r²SCAN+rVV10 gives hexagonal holmium(0001) on top of tetragonal iridium oxide (110) a work of separation of 6.05 J/m², a shortest distance across of 2.15 Å and a contact potential of -2.70 eV. r²SCAN+rVV10 predicts that osmium(0001) on Ta-ended tungsten carbide-type tantalum nitride (10−11) has a work of separation of 5.11 J/m², a work of adhesion (at most twice the metal's surface energy) of 5.11 J/m², a contact angle of 66.3 degrees and a spacing of 2.34 Å. r²SCAN+rVV10 predicts that tetragonal strontium bromide (110) on top of indium monoselenide (0001) (P6<sub>3</sub>/mmc) has a work of separation of 0.191 J/m², a shortest distance across of 3.43 Å and an interface dipole of 0.211 eV. r²SCAN+rVV10 gives R-3m Bi4Se3(0001) on P21 HfZrO4(001) [ferroelectric hafnia (100)] (remark: this method failed a lab check: work of separation) a work of separation of 0.394 J/m². r²SCAN+rVV10 gives tetragonal NaMgAs(001) on top of rhombohedral cesium germanium iodide (11-20) a work of separation of 0.169 J/m², a shortest distance across of 2.98 Å and an interface dipole of -1.07 eV. r²SCAN+rVV10 gives tetragonal sodium octafluoroprotactinate(V) (110) on top of cubic silicon(110) a work of separation of 0.668 J/m², a shortest distance across of 1.66 Å and an interface dipole of -1.15 eV. r²SCAN+rVV10 predicts that orthorhombic PbBi<sub>2</sub>S<sub>4</sub>(001) on top of cubic barium stannate (110) has a work of separation of 1.16 J/m² and a shortest distance across of 2.19 Å. r²SCAN+rVV10 gives cubic germanium(110) on top of cubic cadmium sulfide (110) a work of separation of 1.48 J/m², a shortest distance across of 2.35 Å and an interface dipole of -0.03 eV. r²SCAN+rVV10 gives tetragonal Si<sub>3</sub>Ge(210) [diamond structure (310)] on top of orthorhombic iron diselenide (101) a work of separation of 1.28 J/m², a shortest distance across of 2.29 Å and an interface dipole of 0.00 eV. r²SCAN+rVV10 predicts that cubic calcium selenide (100) on top of cubic strontium sulfide (100) has a work of separation of 1.13 J/m², a shortest distance across of 2.91 Å and an interface dipole of 0.771 eV. r²SCAN+rVV10 predicts that P63mc BeO(10-10) on Fm-3m PbSe(100) has a work of separation of 0.81 J/m², a shortest distance across of 2.50 Å and an interface dipole of 0.24 eV. r²SCAN+rVV10 gives hexagonal yttrium disilicide (10-10) on top of tetragonal InGaP<sub>2</sub>(001) [zincblende (100)] (remark: this method failed a lab check: work of separation) a work of separation of 1.68 J/m². r²SCAN+rVV10 predicts that cubic diiridium phosphide (111) on top of cubic V<sub>3</sub>Sn(111) has a work of separation of 5.00 J/m², a shortest distance across of 2.49 Å and a contact potential of 1.15 eV. r²SCAN+rVV10 gives hexagonal cadmium selenide (10-10) on top of cubic cesium lead fluoride (100) a work of separation of 0.317 J/m², a shortest distance across of 2.17 Å and an interface dipole of 1.26 eV. r²SCAN+rVV10 gives F-43m SiGe(110) on I-42d CuInSe2(110) a work of separation of 1.66 J/m², a shortest distance across of 2.35 Å and an interface dipole of 0.22 eV. r²SCAN+rVV10 gives hexagonal Yb<sub>3</sub>Si<sub>5</sub>(10-10) on top of hexagonal carbon(0001) a work of separation of 0.542 J/m², a shortest distance across of 2.80 Å and a contact potential of -0.873 eV. r²SCAN+rVV10 predicts that rhombohedral calcium stannate (0001) on top of orthorhombic AlInN<sub>2</sub>(010) [wurtzite (10-10)] has a work of separation of 1.08 J/m², a shortest distance across of 2.31 Å and an interface dipole of -3.01 eV. r²SCAN+rVV10 predicts that trigonal silicon ditelluride (10-10) on top of monoclinic tantalum trisulfide (10-1) has a work of separation of 0.12 J/m², a shortest distance across of 3.50 Å and a contact potential of -0.17 eV. r²SCAN+rVV10 gives cubic aluminum(111) on top of cubic TbHg(110) a work of separation of 1.97 J/m², a shortest distance across of 2.73 Å and a contact potential of 0.34 eV. r²SCAN+rVV10 predicts that tetragonal dizirconium silicide (101) on top of cubic LaRh<sub>2</sub>(100) has a work of separation of 4.05 J/m², a shortest distance across of 2.35 Å and a contact potential of -0.545 eV. r²SCAN+rVV10 gives tetragonal potassium azide (001) on top of tetragonal InGaAs<sub>2</sub>(100) [zincblende (110)] a work of separation of 0.52 J/m², a shortest distance across of 2.08 Å and an interface dipole of -0.75 eV. r²SCAN+rVV10 predicts that Fm-3m Ca(110) on I41/amd Zr9S2(110) has a work of separation of 1.76 J/m², a shortest distance across of 3.16 Å and a contact potential of -0.625 eV. r²SCAN+rVV10 gives Fm-3m SrS(100) on P63/mmc SrCuAs(10-10) a work of separation of 0.846 J/m², a shortest distance across of 2.21 Å and an interface dipole of -0.973 eV. r²SCAN+rVV10 gives tetragonal calcium hydride iodide (001) on top of tetragonal BaCu<sub>2</sub>O<sub>2</sub>(001) a work of separation of 0.321 J/m², a shortest distance across of 2.66 Å and an interface dipole of -0.0633 eV. r²SCAN+rVV10 gives P-3m1 Ta2C(0001) on Pmmn Ag3Sn(100) a work of separation of 3.68 J/m², a shortest distance across of 2.94 Å and a contact potential of 0.458 eV. r²SCAN+rVV10 predicts that Fm-3m KCl(100) on R-3 Y6WO12(01-12) has a work of separation of 0.833 J/m², a shortest distance across of 2.47 Å and an interface dipole of 0.108 eV. r²SCAN+rVV10 predicts that cubic platinum(111) on top of cubic ScPd<sub>3</sub>(111) has a work of separation of 4.26 J/m², a shortest distance across of 2.77 Å and a contact potential of 1.32 eV. r²SCAN+rVV10 gives monoclinic tantalum ditelluride (20-1) on top of cubic MgPd(110) a work of separation of 1.06 J/m², a shortest distance across of 2.67 Å and a contact potential of 0.776 eV. r²SCAN+rVV10 gives Fm-3m Al(100) on Pnma Ir3Si4(100) a work of separation of 2.80 J/m², a shortest distance across of 2.41 Å and a contact potential of -0.453 eV. r²SCAN+rVV10 gives monoclinic gadolinium tantalate (001) on top of tetragonal calcium molybdate (001) a work of separation of 1.90 J/m², a shortest distance across of 2.36 Å and an interface dipole of -0.00732 eV. r²SCAN+rVV10 gives R-3 Ba2BiSbO6(11-20) on I-42d CuAlTe2(110) a work of separation of 1.02 J/m², a shortest distance across of 1.72 Å and an interface dipole of -0.25 eV. r²SCAN+rVV10 predicts that Fm-3m PbSe(100) on I-42m Ag2BaGeS4(001) has a work of separation of 0.39 J/m², a shortest distance across of 2.95 Å and an interface dipole of -0.34 eV.